{"formula": "Y4ZrAl5", "sg": "P4/mmm", "xc": "r2SCAN", "Zr atomic magnetic moment μ(Zr) [Bohr magnetons]": 0.37}
{"formula": "Ta3Ru2Pt", "sg": "Cmmm", "xc": "r2SCAN", "real permittivity ε′ at 633 nm": 7.4, "imaginary part of the dielectric function at 633 nm": 24}
{"formula": "La5GaTe8", "sg": "I-4", "xc": "r²SCAN+rVV10 and r²SCAN", "remark": "signs depend on the cell's orientation", "piezoelectric constant e14 [C m⁻²]": -0.35, "piezoelectric constant e15 [C m⁻²]": -0.42, "piezoelectric constant e31 [C m⁻²]": -0.29, "piezoelectric constant e36 [C m⁻²]": -0.43}
{"formula": "BaCaV2O7", "sg": "Pnma", "xc": "r2SCAN", "specific heat c_v at 298 K [kJ/(kg K)]": 0.526}